Simulation summary

- tetragonal RbS₂ (I4/mmm, tetragonal): PBEsol lowest optical phonon at the zone centre (negative if imaginary) 111.1 cm⁻¹
- tetragonal NbCuRhAl (P4mm, tetragonal): PET-OMat-S (machine-learned potential) lowest optical phonon at the zone centre (negative if imaginary) 136.7 cm⁻¹
- Ag2SnBr6 (Fm-3m): PBEsol lowest optical phonon at the zone centre (negative if imaginary) -97.01 cm⁻¹
- cubic Au₂S (Pn-3m, cubic), P = 1 GPa: PBEsol lowest optical phonon at the zone centre (negative if imaginary) 14.19 cm⁻¹